Ta2V3Rh (space group R-3m) | PBEsol | electronic DOS in a window of about ±0.2 eV centered on the Fermi energy: 1.064 states/eV per atom | G_H: 88.28 GPa | Hill-averaged Young's modulus: 235.2 GPa | elastic constant C11: 340.6 GPa | elastic constant C12: 170.4 GPa | elastic constant C13: 172.4 GPa
Y2SnC (space group R-3m), (11-20) surface, 7.2 Å film | PBEsol (remark: doubtful) | electronic DOS in a window of about ±0.2 eV centered on the Fermi energy: 0.405 states/eV per atom
L12-ordered Au3Cu, under +2.4% shear between [110] and [001] | HISS (remark: doubtful: the k-mesh, or the interpolation on it, may be too coarse) | electronic DOS in a window of about ±0.2 eV centered on the Fermi energy: 0.257 states/eV per atom | avg. Fermi velocity v_F: 10.48 10⁵ m/s
Cu2Ga2O5 (space group R3m) | PBEsol+SOC | electronic DOS in a window of about ±0.2 eV centered on the Fermi energy: 0.575 states/eV per atom | largest on-site spin moment: 0.579 μ_B | largest magnitude of the atomic orbital moment μ_L: 0.088 μ_B
La3LuCo4Sn2 (space group Amm2) | PBEsol | electronic DOS in a window of about ±0.2 eV centered on the Fermi energy: 0.891 states/eV per atom | spin polarization near the Fermi level: -8.87 % | largest on-site spin moment: 0.525 μ_B
Hf2InC MAX phase (space group P63/mmc), -2% uniaxial strain along [1-100] | PBEsol | electronic DOS in a window of about ±0.2 eV centered on the Fermi energy: 0.248 states/eV per atom | E_strained − E_unstrained: 6.016 meV per atom | σ (uniaxial, tension positive): -5.581 GPa
LaNiGe3 (space group I4mm) | HSE06 | electronic DOS in a window of about ±0.2 eV centered on the Fermi energy: 0.180 states/eV per atom
HfZr2Ag (space group P4/mmm), biaxial ε_∥ = -2%, (110) plane | r2SCAN | electronic DOS in a window of about ±0.2 eV centered on the Fermi energy: 0.783 states/eV per atom | avg. Fermi velocity v_F: 2.959 10⁵ m/s | E_strained − E_unstrained: 8.031 meV per atom | mean in-plane normal stress in the tension-positive convention: -3.114 GPa
La2AgCu(1 1 0) surface (space group Pmc21), 7.3 Å slab | r2SCAN | electronic DOS in a window of about ±0.2 eV centered on the Fermi energy: 1.041 states/eV per atom
TaNb9 (space group P4/mmm), (101) surface, 6.4 Å film | HSE06 | electronic DOS in a window of about ±0.2 eV centered on the Fermi energy: 0.873 states/eV per atom
In4AlAsSb4 (space group R3m) | vdW-DF-cx | electronic DOS in a window of about ±0.2 eV centered on the Fermi energy: 0.041 states/eV per atom
CaLaCd2 (space group Fm-3m), with the lattice vectors of CaLaRh2 | HSE06 | electronic DOS in a window of about ±0.2 eV centered on the Fermi energy: 0.488 states/eV per atom | avg. Fermi velocity v_F: 6.318 10⁵ m/s
NiAu (space group Pm-3m) | BEEF-vdW | electronic DOS in a window of about ±0.2 eV centered on the Fermi energy: 1.589 states/eV per atom | avg. Fermi velocity v_F: 2.067 10⁵ m/s
Ti2Ta2Ru3Cu(11-20) surface (space group R3m), 6.6 Å slab | r2SCAN | electronic DOS in a window of about ±0.2 eV centered on the Fermi energy: 0.805 states/eV per atom
CaCu2Ga (space group R-3m) | HSE06 | electronic DOS in a window of about ±0.2 eV centered on the Fermi energy: 0.336 states/eV per atom | avg. Fermi velocity v_F: 8.797 10⁵ m/s | G_H: 31.41 GPa | Hill-averaged Young's modulus: 79.30 GPa | elastic constant C11: 149.5 GPa | elastic constant C12: 48.70 GPa
RhZn2Ga (space group P4/mmm), on the lattice of RhCu2Ga | WC | electronic DOS in a window of about ±0.2 eV centered on the Fermi energy: 0.359 states/eV per atom | avg. Fermi velocity v_F: 8.092 10⁵ m/s
SrAg5Zn (space group I-4m2) | AM05 | electronic DOS in a window of about ±0.2 eV centered on the Fermi energy: 0.408 states/eV per atom
YB (space group R-3m) | HSE03 | electronic DOS in a window of about ±0.2 eV centered on the Fermi energy: 0.701 states/eV per atom | avg. Fermi velocity v_F: 3.617 10⁵ m/s
YCu2Al3 (space group P6/mmm) | HSE06 | electronic DOS in a window of about ±0.2 eV centered on the Fermi energy: 0.217 states/eV per atom
Sc3AgIn2(10-10) surface (space group P-3m1), 8.5 Å slab | BEEF-vdW | electronic DOS in a window of about ±0.2 eV centered on the Fermi energy: 1.135 states/eV per atom
ZrCoSi2 (space group R-3m) | AM05 | electronic DOS in a window of about ±0.2 eV centered on the Fermi energy: 0.557 states/eV per atom | avg. Fermi velocity v_F: 4.176 10⁵ m/s | isotropically averaged Drude plasma energy: 4.460 eV | ħω_p,ab: 4.866 eV | ω_p ∥ c: 3.509 eV | direction-averaged resistivity scaling figure of merit (ρ_0λ): 11.22 10⁻¹⁶ Ω m²
Ti2MoNbRu4 (space group P4/mmm) | rev-vdW-DF2 | electronic DOS in a window of about ±0.2 eV centered on the Fermi energy: 1.103 states/eV per atom
Lu3AlN (space group Pm-3m) | OFR2 | electronic DOS in a window of about ±0.2 eV centered on the Fermi energy: 0.371 states/eV per atom
Pd3Ni7(1 1 0) surface (space group C2/m), 10.4 Å slab | PBEsol | electronic DOS in a window of about ±0.2 eV centered on the Fermi energy: 1.637 states/eV per atom | spin polarization near the Fermi level: -78.64 % | largest on-site spin moment: 0.834 μ_B